{"compound": "Cu2Sb2Sr", "space_group": "I4/mmm, #139", "method": "r2SCAN", "bare conduction-electron plasma energy Ep [eV]": 3.41, "lowest unscreened intraband plasma energy over electric-field directions [eV]": 3.26, "lowest volume plasmon energy Ep [eV]": 13.44, "fraction of incident sunlight absorbed by an opaque specimen [%]": 52, "hyperbolic spectral bandwidth Δ(ħω) [eV]": 0.00}
{"compound": "Cu4Ga3GeSr2", "space_group": "P-4m2, #115", "method": "r2SCAN", "enthalpy of formation [eV per atom]": -0.3}
{"compound": "BBaBiS4", "space_group": "C2/m, #12", "method": "r2SCAN", "E above hull [meV/atom]": 0.0, "E_coh [eV per atom]": 4.30, "density ρ [g/cm^3]": 4.50, "ΔHf (incl. SOC) [eV per atom]": -1.070}
{"compound": "Cu3In9Se14", "space_group": "P1", "method": "r2SCAN", "enthalpy of formation [eV per atom]": -0.6}
{"compound": "AgSn", "space_group": "Cmcm, #63", "method": "r2SCAN", "plasma frequency ωp [eV]": 7.49, "root-mean-square Fermi velocity [×10⁵ m/s]": 11.7, "electrical resistivity times electron MFP [×10⁻¹⁶ Ω m²]": 10.6, "ωp,min [eV]": 7.17, "highest plasma frequency ωp in any direction [eV]": 8.01, "ρ0λ along the best axis [×10⁻¹⁶ Ω m²]": 9.57}
{"compound": "ScS", "space_group": "P63/mmc", "method": "r2SCAN", "EFG Vzz (Sc) [×10²¹ V/m²]": -2.96, "η of the EFG at Sc": 0.00, "Sc quadrupolar coupling magnitude [MHz]": 15.8, "highest Sc NQR frequency [MHz]": 3.38, "EFG Vzz (S) [×10²¹ V/m²]": 1.79, "η of the EFG at S": 0.00}
{"compound": "brannerite-type MgO6V2", "system": "point defect F_O, 4i site at (0.35, 0, 0.89)", "method": "HSE06", "E(+1/0) - E_VBM [eV]": 2.28, "E_CBM - E(+1/0) [eV]": 1.88}
{"compound": "GaO6Sc3", "space_group": "Cmc21, #36", "method": "r2SCAN", "average on-site force constant of Sc [N/m]": 240, "average on-site force constant of Ga [N/m]": 382, "average on-site force constant of O [N/m]": 213}
{"compound": "D8m Si3W5", "method": "r2SCAN", "average linear thermal expansion coefficient at 300 K [×10⁻⁶ K⁻¹]": 6.6, "average linear CTE (300–1000 K) [×10⁻⁶ K⁻¹]": 7.2, "mean linear CTE at 300 K (full QHA) [×10⁻⁶ K⁻¹]": 6.9, "electronic thermal expansion coefficient αel [×10⁻⁶ K⁻¹]": 0.1, "average Gruneisen parameter at 300 K": 2.14, "thermal pressure coefficient at 300 K [MPa/K]": 5.6}
{"compound": "Sr2CrSnO6", "space_group": "P4/mmm", "method": "r2SCAN+U shifted to the HSE06 gap", "calculated absorption onset relative to the band gap [eV]": 0.17, "photon energy at which the direct absorption coefficient reaches 10 μm⁻¹ [eV]": 3.50, "linear absorption coefficient (direct transitions, 589 nm) [per μm]": 0.00, "η_max of an ideal 0.5 μm thick solar cell (direct transitions only) [%]": 8.2}
{"compound": "Ca4CrN4", "space_group": "P-1, #2", "method": "r2SCAN", "enthalpy of formation [eV per atom]": -1.1}
{"compound": "CaHf2Rh3(101) slab", "space_group": "P4/mmm, #123", "system": "Hf termination above Rh", "method": "r2SCAN", "surface energy σ [J m⁻²]": 1.9}